Calculations on rhombohedral Pb4S4SnTe (R3m) with PBEsol yield a unit cell volume (hexagonal axes, 30 atoms) of 800.1 Å³.

With PBEsol, we obtain for Cu3Au-type Pt3Zn a unit cell volume of 58.20 Å³ and a number of formula units Z of 1.

Calculations on orthorhombic GeSe (Cmcm) with r2SCAN+rVV10 yield a unit cell volume of 209.7 Å³ and a number of formula units Z of 4.

With r2SCAN, we obtain for orthorhombic B4CrHf (Pbam) a volume of the unit cell of 213.4 Å³, a number of formula units Z of 4 and a volume per atom of 8.890 Å³.

Calculations on trigonal SeTeZr (P3m1) with r2SCAN+D3(BJ) yield a volume of the conventional unit cell (3 atoms) of 84.74 Å³ and a volume per atom of 28.25 Å³.

Calculations on cubic perovskite CoF3Rb with revPBE+D3 yield a cell volume V of 73.30 Å³, a number of formula units Z of 1 and a volume per atom of 14.66 Å³.

With r2SCAN+rVV10, we obtain for monoclinic NiRhSb6 (C2/m) a cell volume of 783.0 Å³ and a number of formula units Z of 4.

Calculations on In2AlPSb2 (Imm2) with SG4 yield a cell volume (Z = 2) of 350.0 Å³ and a volume per atom of 29.17 Å³.